When monoclinic MnFe4Pt3 [Pm, no. 6] is calculated with BLYP, the density of states within about 0.4 eV of the Fermi energy is 0.967 states/eV per atom and the max. atomic spin moment ms is 2.776 μB.

When hexagonal Ta4Al3 [P6/mmm, no. 191] is calculated with r²SCAN+SOC, the density of states within about 0.4 eV of the Fermi energy is 0.689 states/eV per atom.

We ran TASK on Sm substituting for Ce in CeMnNi4 [F-43m] (1 in 4) and found that its density of states within about 0.4 eV of the Fermi energy is 0.888 states/eV per atom and its max. atomic spin moment ms is 5.249 μB.

We ran optB88-vdW on an In substitutional on Al (InAl) (site 1 of 2) in orthorhombic Co2NiCuAl4 [Amm2, no. 38] (substitution level 1/16) and found that its density of states within about 0.4 eV of the Fermi energy is 0.503 states/eV per atom.

When tetragonal Nb8Te3S [I4mm, no. 107] is calculated with r²SCAN+D3(BJ), the density of states within about 0.4 eV of the Fermi energy is 0.596 states/eV per atom, the ω_max(Γ) of the simulation cell is 315.2 1/cm and the energy relative to the composition-weighted average of Nb2Te and Nb2S in their P4/nmm forms is 10.24 meV/atom.

We ran r²SCAN on orthorhombic WIn2PO8 [Cmmm, no. 65] and found that its density of states within about 0.4 eV of the Fermi energy is 0.208 states/eV per atom.

We ran BLYP on LaPdGa2 [Cmcm] and found that its density of states within about 0.4 eV of the Fermi energy is 0.677 states/eV per atom.

When Ti5In [P-62m] is calculated with LDA, the density of states within about 0.4 eV of the Fermi energy is 1.259 states/eV per atom.

We ran OFR2 on rhombohedral Au6In5Bi [R32, no. 155] (under uniaxial strain of +1.5% in the [1-100] direction) and found that its density of states within about 0.4 eV of the Fermi energy is 0.372 states/eV per atom.

When tetragonal MgLa4Zn [P4/mmm, no. 123] is calculated with r²SCAN, the density of states within about 0.4 eV of the Fermi energy is 1.171 states/eV per atom.

We ran vdW-DF on Ca2Au3InGa4 [P-4m2] and found that its density of states within about 0.4 eV of the Fermi energy is 0.415 states/eV per atom.

We ran r²SCAN on Cl substituting for N in Mn7PdN2 [P4/mmm] (1 in 8) and found that its density of states within about 0.4 eV of the Fermi energy is 0.508 states/eV per atom, its spin polarisation of the electronic states near the Fermi level is -54.87 % and its max. atomic spin moment ms is 4.051 μB.

When a Ti substitutional on Zr (TiZr) in hexagonal Zr2MoB6 [P6/mmm, no. 191] (substitution level 1/12) is calculated with HISS, the density of states within about 0.4 eV of the Fermi energy is 0.233 states/eV per atom, the spin polarisation of the electronic states near the Fermi level is 4.23 % and the max. atomic spin moment ms is 0.661 μB.

We ran r²SCAN on V substituting for Ti (site 1 of 3) in HfTi3C2N2 [P4mm] (1 in 12) and found that its density of states within about 0.4 eV of the Fermi energy is 0.277 states/eV per atom and its spin polarisation of the electronic states near the Fermi level is 2.40 %.

We ran revTPSS on orthorhombic LaHfGa2 [Cmmm, no. 65] and found that its density of states within about 0.4 eV of the Fermi energy is 0.801 states/eV per atom.

When a neutral H interstitial defect (H_i) in cubic YPd7 [Fm-3m, no. 225] (32-atom simulation cell) is calculated with GGA-PBEsol (remark: doubtful), the density of states within about 0.4 eV of the Fermi energy is 1.005 states/eV per atom.

We ran HSE on a neutral In-on-Sb antisite (site 3 of 3) in In3AlAsSb3 [P3m1] (32-atom cell) and found that its density of states within about 0.4 eV of the Fermi energy is 0.111 states/eV per atom.

When a neutral vacant Te site (VTe) (4-fold site) in monoclinic Sc4SbTe4 [C2/m, no. 12] (27-atom simulation cell) is calculated with r²SCAN, the density of states within about 0.4 eV of the Fermi energy is 0.507 states/eV per atom.

When IrWO4 [I41md] is calculated with vdW-DF-C09, the density of states within about 0.4 eV of the Fermi energy is 0.449 states/eV per atom and the max. atomic spin moment ms is 0.000 μB.

When cubic ScZrRu2 [Fm-3m, no. 225] is calculated with v2-sregTM (remark: doubtful: the average over energy may be far from the value at the Fermi level itself, and can even change the other way), the density of states within about 0.4 eV of the Fermi energy is 0.489 states/eV per atom.

When Ba4SnPbBi5 [Pm] is calculated with r²SCAN+rVV10+SOC, the density of states within about 0.4 eV of the Fermi energy is 0.442 states/eV per atom.

We ran rVV10 on a neutral Zr vacancy (site 1 of 2) in Hf2Zr2TiSe10 [P3m1] (45-atom cell) and found that its density of states within about 0.4 eV of the Fermi energy is 0.387 states/eV per atom.

When a Li substitutional on Cu (LiCu) (4-fold site) in paramelaconite (Cu4O3) (substitution level 1/16) is calculated with r²SCAN, the density of states within about 0.4 eV of the Fermi energy is 0.307 states/eV per atom, the spin polarisation of the electronic states near the Fermi level is 31.23 %, the net magnetic moment of the simulation cell (spin only) is 6.012 μB and the max. atomic spin moment ms is 0.595 μB.

When orthorhombic HfV2C2 [Immm, no. 71] is calculated with WC, the density of states within about 0.4 eV of the Fermi energy is 0.393 states/eV per atom.